Calculated properties

r2SCAN meta-GGA predicts that cubic Sc3SnO (No. 221) has a unit cell volume of 87.17 Å³ and a number of formula units Z of 1.

DFT (PBEsol) predicts that orthorhombic BiSbO3 (No. 33) has a unit-cell volume (Z = 4) of 342.6 Å³ and a volume per atom of 17.13 Å³.

r2SCAN+D3(BJ) gives cubic Na3AgI3Br (No. 221) a cell volume (8 atoms) of 238.2 Å³ and a volume per atom of 29.77 Å³.

r2SCAN meta-GGA gives orthorhombic Mn6FeCuGe (No. 31) a volume of the unit cell of 247.7 Å³ and a number of formula units Z of 2.

DFT (PBEsol) gives BiSb3Se2Te4 (Cm) a unit cell volume (20 atoms) of 610.6 Å³.

r2SCAN meta-GGA gives diaspore (aluminium oxide hydroxide) (No. 62) a unit cell volume (16 atoms) of 117.8 Å³ and a volume per atom of 7.360 Å³.

HSE06 hybrid DFT gives tetragonal TiRhAl6 (No. 123) a unit cell volume (8 atoms) of 119.4 Å³ and a volume per atom of 14.92 Å³.

r2SCAN+rVV10 gives YAsTe (Pnma) a unit cell volume of 301.3 Å³, a number of formula units Z of 4 and a volume per atom of 25.11 Å³.